First-principles data

CrLaO₆Pt (P3̄1c) by DFT-r2SCAN -> n(Cr 3d) per atom summed over filled states 3.9, VBM-referenced center of mass of the occupied Cr 3d partial DOS -3.49 eV, n(O 2p) per atom summed over filled states 4.8, VBM-referenced center of mass of the occupied O 2p partial DOS -3.48 eV
Hg₃MoN₄ (Pmn2₁) by r2SCAN+rVV10 -> volume per atom 15.7 Å3/atom
C₇H₁₇NaO₁₀ (P2₁) by r2SCAN+rVV10 -> electron mass parallel to the b-axis 3.2 mₑ, electron effective mass along the a axis 49 mₑ
C3H5Cl3MnN2 (C2/c) by r2SCAN+rVV10 -> electron mass parallel to the b-axis 3.8 mₑ, electron effective mass at 4° from [101̄] 48 mₑ
InP₃Si (Pnma), evaluated at temperature T = 300 K by DFT-r2SCAN -> frequency below which phonons contribute 50% of κ_L 53 cm⁻¹, frequency below which phonons contribute 90% of κ_L 187 cm⁻¹
CoGa₃Ge₂Y₃ (P6̄2m) by DFT-r2SCAN -> formation energy from the elements -0.74 eV atom⁻¹
cubic K2LiAlF6 (Fm-3m), holes by r2SCAN + spin-orbit coupling -> Seebeck coefficient α for a doping density of 1e+18/cm³ at 900 K 898 μV K⁻¹, Seebeck coefficient α for a doping density of 1e+19/cm³ at 900 K 700 μV K⁻¹, Seebeck coefficient α for a doping density of 1e+20/cm³ at 900 K 501 μV K⁻¹, Seebeck coefficient α for a doping density of 1e+21/cm³ at 900 K 302 μV K⁻¹
Cd3BeTe4 (P-43m), Cd on Te's site by r2SCAN+rVV10 with HSE06 band edges -> free-to-bound emission linewidth at 300 K (electron capture in charge state +1) 0.43 eV
La2ON (R-3m) by DFT-r2SCAN -> unscreened Drude ħω_p 5.23 eV, lowest plasmon excitation energy 2.12 eV, transparency window width above the plasmon energy 0.75 eV, plasmonic FOM (−Re ε/Im ε) at 633 nm 3.0, solar-weighted absorptance of an optically thick sample 38 %, light transmittance τ_v of a 10 nm layer 95 %
SrMgTiPt2 (I-4m2) by DFT-r2SCAN -> unscreened Drude ħω_p 2.75 eV, smallest principal value of unscreened ħω_p 2.40 eV, lowest plasmon excitation energy 10.02 eV, solar-weighted absorptance of an optically thick sample 49 %, light transmittance τ_v of a 10 nm layer 32 %, hyperbolic window width 0.00 eV
Au₆BaSb₄ (P6̄) by DFT-r2SCAN -> hyperbolic window width 0.00 eV, average interband ε₂ between 800 and 2500 nm 44
AuSe₂Y₃ (Immm) by r2SCAN+rVV10 -> calculated band gap in the presence of spin-orbit coupling 0.00 eV
Li3ScBr6 (C2) by r2SCAN+rVV10 -> formation energy from the elements -1.82 eV atom⁻¹
CuHf₄Ru₃ (Pmmm) by DFT-r2SCAN -> volume per atom 16.9 Å3/atom
thortveitite (O₇Sc₂Si₂), electrons by r2SCAN + spin-orbit coupling -> peak thermoelectric power factor per relaxation time at 300 K 5.6 ×10¹⁰ W/(m K² s), peak thermoelectric power factor per relaxation time at 600 K 14 ×10¹⁰ W/(m K² s), peak thermoelectric power factor per relaxation time at 900 K 19 ×10¹⁰ W/(m K² s)
CdHg3STe3 (Amm2), +1.6% biaxial strain in the (001) plane by DFT-PBEsol -> lowest zone-center optical phonon frequency (negative if imaginary) 15.89 cm⁻¹
amorphous Zr45Hf34Y21 oxynitride with 8% N by r2SCAN+rVV10 (remark: a learned potential made the glass; this method failed its lab check; its conductivities tend to be low) -> Allen–Feldman (AF) thermal conductivity at T = 300 K 0.903 W m⁻¹ K⁻¹, D_th at 300 K 0.364 mm²/s
BiGaNi₂Zr₂ (I4̄2d), (112) slab, outermost layer GaBi, subsurface 2 Ni, from the bulk band edges by DFT-r2SCAN -> CBM depth below vacuum 4.42 eV
TiV2CrN4 (P2/m) by DFT-r2SCAN (remark: doubtful) -> electronic density of states near the Fermi level (within about 0.4 eV) 0.405 states/eV per atom, spin polarization near the Fermi level 15.82 %, largest single-site spin moment (m_max) 2.485 μ_B
As₂Cd (P4₁2₁2), neutral interstitial H atom (Hᵢ), supercell of 24 atoms, under arsenic-rich conditions by PET-MAD-S 1.6 (machine-learned potential) -> ΔE_f 1.05 eV
BaCu₂O₂(100) (I4₁/amd) with a PtCoO₂(0001) (R3̄m) overlayer by r2SCAN+rVV10 -> d_min (film–substrate) 2.05 Å, interfacial dipole 2.13 eV
La4Mg3 (I4/mmm) by DFT-r2SCAN -> ε″ (interband, 0.5 eV) 62, ε″ (interband, 0.75 eV) 56, ε″ (interband, 1 eV) 54, ε″ (interband, 1.25 eV) 38, ε″ (interband, 1.5 eV) 28, ε″ (interband, 2 eV) 19
Fm-3m Pt(100) on P63cm YInO3(10-10) by r2SCAN+rVV10 with HSE06 band edges (remark: this method failed a lab check: a barrier's change between two metals on one substrate) -> Φ_Bn 1.12 eV, Φ_Bp 2.45 eV
Li2CaMnCl8 (P-1) by DFT-HSE06 -> highest Mn on-site moment magnitude within atom-centered spheres 3.17 μ_B